We ran r2SCAN+rVV10 on monoclinic Sc6Sb5Te (space group C2/m, monoclinic) and found that its energy above the convex hull is 0.0 meV per atom, its E_coh is 4.67 eV per atom, its DOS at the Fermi level is 0.23 per eV per atom, its bare Sommerfeld coefficient is 6.5 mJ/(mol K²), its density is 5.54 g/cm3 and its ΔHf (incl. SOC) is -1.189 eV per atom. When tetragonal FeCo5Al4 (space group P4/mmm, tetragonal) is calculated with r2SCAN, the energy above the convex hull is 16 meV per atom, the E_coh is 4.73 eV per atom, the DOS at the Fermi level is 0.22 per eV per atom, the bare Sommerfeld coefficient is 5.2 mJ/(mol K²) and the density is 6.69 g/cm3. When tetragonal YPd6In (space group P4/mmm, tetragonal) is calculated with r2SCAN, the energy above the convex hull is 14 meV per atom, the E_coh is 4.57 eV per atom, the DOS at the Fermi level is 0.64 per eV per atom, the bare Sommerfeld coefficient is 12.00 mJ/(mol K²) and the density is 10.53 g/cm3. We ran r2SCAN on tetragonal V2NiRu (space group P4/mmm, tetragonal) and found that its energy above the convex hull is 107 meV per atom, its E_coh is 5.29 eV per atom, its DOS at the Fermi level is 0.91 per eV per atom, its bare Sommerfeld coefficient is 8.56 mJ/(mol K²) and its density is 8.63 g/cm3. We ran r2SCAN on hexagonal YSc2Mg6 (space group P6/mmm, hexagonal) and found that its energy above the convex hull is 40 meV per atom, its E_coh is 2.52 eV per atom, its DOS at the Fermi level is 0.76 per eV per atom, its bare Sommerfeld coefficient is 16.20 mJ/(mol K²) and its density is 2.46 g/cm3. When cubic Mn6ZnGaN2 (space group Fm-3m, cubic) is calculated with r2SCAN, the energy above the convex hull is 1 meV per atom, the E_coh is 3.71 eV per atom, the DOS at the Fermi level is 0.38 per eV per atom, the bare Sommerfeld coefficient is 8.9 mJ/(mol K²) and the density is 6.73 g/cm3. We ran r2SCAN on Eu2CrH6 (space group Fm-3m) and found that its energy above the convex hull is 5 meV per atom, its E_coh is 2.93 eV per atom, its DOS at the Fermi level is 0.46 per eV per atom, its bare Sommerfeld coefficient is 9.72 mJ/(mol K²) and its density is 5.95 g/cm3. When Ba2Au6AlBi (space group R-3m) is calculated with r2SCAN, the energy above the convex hull is 71 meV per atom, the E_coh is 3.65 eV per atom, the DOS at the Fermi level is 0.34 per eV per atom, the bare Sommerfeld coefficient is 8.0 mJ/(mol K²), the density is 10.87 g/cm3 and the ΔHf (incl. SOC) is -0.587 eV per atom. We ran r2SCAN on cubic Ba2PdPtZn6 (space group Fm-3m, cubic) and found that its energy above the convex hull is 51 meV per atom, its E_coh is 2.70 eV per atom, its DOS at the Fermi level is 0.38 per eV per atom, its bare Sommerfeld coefficient is 9.1 mJ/(mol K²), its density is 6.88 g/cm3 and its ΔHf (incl. SOC) is -0.426 eV per atom. When cubic NbMn4Ru (space group F-43m, cubic) is calculated with r2SCAN, the energy above the convex hull is 150 meV per atom, the E_coh is 4.25 eV per atom, the DOS at the Fermi level is 0.93 per eV per atom, the bare Sommerfeld coefficient is 13.14 mJ/(mol K²) and the density is 8.57 g/cm3. When tetragonal Hf4ZrPd (space group P4/mmm, tetragonal) is calculated with r2SCAN, the energy above the convex hull is 49 meV per atom, the E_coh is 6.09 eV per atom, the DOS at the Fermi level is 0.92 per eV per atom, the bare Sommerfeld coefficient is 13.02 mJ/(mol K²), the density is 11.99 g/cm3 and the ΔHf (incl. SOC) is -0.218 eV per atom. When orthorhombic Fe4RhPt (space group Cmmm, orthorhombic) is calculated with r2SCAN, the energy above the convex hull is 15 meV per atom, the E_coh is 5.17 eV per atom, the DOS at the Fermi level is 0.72 per eV per atom, the bare Sommerfeld coefficient is 10.14 mJ/(mol K²), the density is 11.07 g/cm3 and the ΔHf (incl. SOC) is -0.206 eV per atom.